Calculated properties

Task: estimate the DFT (r2SCAN) result for Sr3Pd6In2 in Im-3m.
Answer: zz component of the Sr electric-field-gradient tensor in its principal axis system 6.79 ×10²¹ V/m², (V$_{xx}$ − V$_{yy}$)/V$_{zz}$ at the Sr site 0.00, Sr quadrupolar coupling magnitude 50.0 MHz, highest zero-field quadrupole resonance frequency of the Sr nuclei 8.34 MHz, zz component of the Pd electric-field-gradient tensor in its principal axis system 9.30 ×10²¹ V/m² and (V$_{xx}$ − V$_{yy}$)/V$_{zz}$ at the Pd site 0.73

Q: What does DFT (r2SCAN) give for GaSnF5 in Immm?
A: The elastic shear modulus is 21.3 GPa, the Young's modulus is 58.7 GPa, the Poisson's ratio ν is 0.38, the crystallographic density D$_x$ is 4.28 g/cc, the modulus of hydrostatic compression is 76.7 GPa and the universal anisotropy index A^U is 13.

Q: What does r²SCAN+rVV10 with HSE06 band edges give for O on As's site in K3AlAs2 in P-1 (site 2i at 0.37 0.28 0.65, in the growth that favours it most) (remark: further charges may be stable)?
A: The defect formation energy E^f for a mid-gap Fermi level is 0.66 eV.

Task: estimate the DFT (PBEsol) result for KBa2O6At in R-3.
Answer: calculated electronic band gap 1.4 eV

Q: What does DFT (r2SCAN) give for V$_5$MoCr$_6$ intermetallic in Cmmm?
A: The local magnetic moment on Mo is -0.65 μB.

Q: What does DFT (r2SCAN) give for the (100) L12-ordered CuAu$_3$ surface (terminated by CuAu over 2 Au)?
A: The workfunction is 4.9 eV.

Q: What does hybrid DFT (HSE06) give for the point defect $\mathrm{Cl_{F}}$ in tetragonal KHF$_2$?
A: The (2+/0) defect level above the top of the valence band is 1.92 eV and the (2+/0) defect level below the bottom of the conduction band is 7.48 eV.

Q: What does r²SCAN+rVV10 give for hexagonal Hf$_2$S(0001) grown on bixbyite Dy$_2$O$_3$(110) (remark: this method failed a lab check: work of separation)?
A: The work of separation per unit area is 1.78 J m⁻².